r2SCAN run on PdSeO4 (C2/c), at 600 K finished: frequency below which heat is carried (50%) = 47 cm-1, frequency below which heat is carried (90%) = 213 cm-1
r2SCAN run on Sr-Ir-In compound SrIrIn4 (Cmcm, orthorhombic) finished: states at the Fermi level = 0.43 per eV per atom
r2SCAN run on Mg8PtGe2 (magnesium platinum germanide) (C2/m, monoclinic) finished: reflectance (450 nm) = 67 %, reflectance (550 nm) = 62 %, reflectance (633 nm) = 59 %, reflectance (650 nm) = 59 %
r2SCAN + SOC run on ZnIn2TeSe3 (P1), electrons finished: highest power factor over relaxation time (300 K) = 1.5 ×10¹⁰ W/(m K² s), highest power factor over relaxation time (600 K) = 6.2 ×10¹⁰ W/(m K² s), highest power factor over relaxation time (900 K) = 14 ×10¹⁰ W/(m K² s)
r2SCAN run on VCrInC (vanadium chromium indium carbide) (P-3m1, trigonal) finished: plasma frequency = 2.06 eV, rms Fermi velocity = 2.78 ×10⁵ m/s, resistivity times mean free path = 36.9 ×10⁻¹⁶ Ω m², lowest plasma frequency = 0.80 eV, highest plasma frequency = 2.46 eV, resistivity times mean free path along best axis = 26.0 ×10⁻¹⁶ Ω m²
r2SCAN run on a-Co65Fe5B25P5 (remark: a learned potential made the glass; this method failed its lab check) finished: vibrational thermal conductivity at 300 K = 0.91 W/(m K)
r2SCAN+rVV10 run on C8H20Cl4MoO2 (P2_1/c, monoclinic) finished: magnetisation = 0.066 T
r2SCAN run on Ti4VBi2 (I4/mcm) finished: density = 7.64 g/cm³, energy above competing phases = -3 meV/atom, cohesive energy = 4.21 eV/atom, states at Fermi level = 0.85 per eV per atom